Calculated properties

crystal & space group & theory & C44 [GPa] & C55 [GPa] & C66 [GPa] & C15 [GPa] & C25 [GPa] & C35 [GPa] \\
\hline
La2IrPd & P21/m & r²SCAN & 24.8 & 20.6 & 35.2 & 3.1 & 0.1 & -7.1 \\